Calculated properties

Compound  Space group  Method  Result
IrNb₅  Cmmm  HSE06  cell volume V 203.6 Å³; number of atoms in the cell 12
In₂AuBa₈  C2/m  r2SCAN+SOC  cell volume V (22 atoms) 985.0 Å³; volume per atom 44.77 Å³
ZrSrO₃  P4mm  r2SCAN  cell volume V 71.65 Å³; number of atoms in the cell 5
NiAuSn8  C222  SevenNet-0 (machine-learned potential)  cell volume V 495.1 Å³; number of formula units Z 2
RuBiO₃  R3c  PET-OMat-S (machine-learned potential)  cell volume V (hexagonal axes, Z = 6) 370.7 Å³; volume per atom 12.36 Å³
GaY  Cmcm  rVV10  cell volume V (8 atoms) 194.4 Å³
C15 Al₂Pu  -  r2SCAN  cell volume V (Z = 8) 480.5 Å³
PbIn₂Rh₃  P6/mmm  r2SCAN  cell volume V (6 atoms) 120.2 Å³
ZrScRh10  C2/m  HSE06  cell volume V (Z = 2) 346.3 Å³
TaLaBa₂O₆  R-3  PBEsol  cell volume V (hexagonal axes, Z = 3) 479.4 Å³
Ga₄Pb₃CdO₁₀  P1  PBEsol  cell volume V (18 atoms) 268.1 Å³
AlV₃  P4/mmm  PBEsol  cell volume V (4 atoms) 54.06 Å³
InTi₃  Fmmm  HSE06  cell volume V 286.2 Å³; number of formula units Z 4; volume per atom 17.89 Å³
BiMg  P-3m1  r2SCAN+rVV10  cell volume V 371.0 Å³; number of formula units Z 6
TcLa₁₆O₁₆Se₃S₈  Cm  r2SCAN  cell volume V (Z = 2) 1844 Å³
MoWS₄  Pmmn  r2SCAN+D3(BJ)  cell volume V 215.0 Å³; number of formula units Z 2
Lu2Se2S  Fddd  r2SCAN+rVV10  cell volume V (80 atoms) 2037 Å³; volume per atom 25.46 Å³
Hg2SeTe  Pmc21  PET-MAD-S 1.6 (machine-learned potential)  cell volume V 260.9 Å³; number of formula units Z 2
Mg₃GdN₃  P6₃/mmc  r2SCAN  cell volume V (14 atoms) 187.2 Å³; volume per atom 13.37 Å³
Gd2TiO5  Pnma  HSE06  cell volume V (Z = 4) 444.5 Å³
PdAgTi₄Zr₆  I4/mmm  PBEsol  cell volume V 460.7 Å³; number of formula units Z 2
NbTiS4  P-6m2  PBE+D3(BJ)  cell volume V 111.2 Å³; number of atoms in the cell 6
CuSr₂O₃  Immm  HSE06  cell volume V 173.8 Å³; number of formula units Z 2
zinc blende BeSe  F-43m  r2SCAN  cell volume V (Z = 4) 138.2 Å³